We ran r2SCAN on Ca3Rh2Ge4 (space group #12) and found that its elastic constant C46 is 1.2 GPa.

We ran r2SCAN on SrCu2Si2 (space group #139) and found that its elastic constant C11 is 181 GPa, its elastic constant C12 is 32.9 GPa, its elastic constant C13 is 59.0 GPa, its elastic constant C33 is 166 GPa, its elastic constant C44 is 69.3 GPa and its elastic constant C66 is 49.6 GPa.

We ran r2SCAN on CaLaPdGa (space group #38) and found that its elastic constant C11 is 70.2 GPa, its elastic constant C12 is 50.8 GPa, its elastic constant C13 is 50.5 GPa, its elastic constant C22 is 58.4 GPa, its elastic constant C23 is 39.1 GPa and its elastic constant C33 is 61.7 GPa.

When Ca3Ag7Zn4 (space group C2/m) is calculated with r2SCAN, the elastic constant C46 is -4.3 GPa.

When Zn2GeSiAs4 (space group I-4) is calculated with r2SCAN, the elastic constant C16 is 0.4 GPa.

When Fe2Co5 (space group #2) is calculated with r2SCAN, the elastic constant C24 is -1.7 GPa, the elastic constant C25 is -32.7 GPa, the elastic constant C26 is -22.8 GPa, the elastic constant C34 is -0.7 GPa, the elastic constant C35 is 31.4 GPa and the elastic constant C36 is 22.7 GPa.

We ran r2SCAN on Zr4N5 (space group #12) and found that its elastic constant C44 is 124 GPa, its elastic constant C55 is 112 GPa, its elastic constant C66 is 133 GPa, its elastic constant C15 is -13.9 GPa, its elastic constant C25 is -4.8 GPa and its elastic constant C35 is 9.2 GPa.

We ran r2SCAN on GdPdZn (space group #189) and found that its elastic constant C11 is 129 GPa, its elastic constant C12 is 70.6 GPa, its elastic constant C13 is 79.6 GPa, its elastic constant C33 is 121 GPa and its elastic constant C44 is 34.7 GPa.

We ran r²SCAN+U on CaTi3O(PO4)3 (space group #11) and found that its elastic constant C11 is 90.2 GPa, its elastic constant C12 is 61.3 GPa, its elastic constant C13 is 62.9 GPa, its elastic constant C22 is 258 GPa, its elastic constant C23 is 47.8 GPa and its elastic constant C33 is 175 GPa.

When CaBiVO5 (space group #2) is calculated with r2SCAN, the elastic constant C44 is 30.1 GPa, the elastic constant C55 is 43.3 GPa, the elastic constant C66 is 24.3 GPa, the elastic constant C14 is -0.7 GPa, the elastic constant C15 is 5.0 GPa and the elastic constant C16 is -9.5 GPa.

We ran r2SCAN on YCuSi2 (space group Cmcm) and found that its elastic constant C44 is 79.2 GPa, its elastic constant C55 is 59.1 GPa and its elastic constant C66 is 86.5 GPa.

We ran r²SCAN+rVV10 on ZnBeTe2 (space group #8) and found that its elastic constant C46 is -2.6 GPa.

When Ba3SrPt (space group #12) is calculated with r²SCAN+rVV10, the elastic constant C11 is 21.2 GPa, the elastic constant C12 is 9.3 GPa, the elastic constant C13 is 4.4 GPa, the elastic constant C22 is 29.5 GPa, the elastic constant C23 is 7.5 GPa and the elastic constant C33 is 23.0 GPa.

We ran r²SCAN+U on Ba3La2Cr2Ti3O15 (space group #65) and found that its elastic constant C11 is 341 GPa, its elastic constant C12 is 103 GPa, its elastic constant C13 is 109 GPa, its elastic constant C22 is 351 GPa, its elastic constant C23 is 111 GPa and its elastic constant C33 is 336 GPa.

We ran r2SCAN on YSiF7 (space group P21/c) and found that its elastic constant C44 is 70.9 GPa, its elastic constant C55 is 58.4 GPa, its elastic constant C66 is 53.7 GPa, its elastic constant C15 is 17.8 GPa, its elastic constant C25 is -21.5 GPa and its elastic constant C35 is 6.5 GPa.

We ran r²SCAN+rVV10 on SrP15 (space group #2) and found that its elastic constant C24 is 14.0 GPa, its elastic constant C25 is -4.1 GPa, its elastic constant C26 is 43.9 GPa, its elastic constant C34 is -0.7 GPa, its elastic constant C35 is 4.1 GPa and its elastic constant C36 is 2.1 GPa.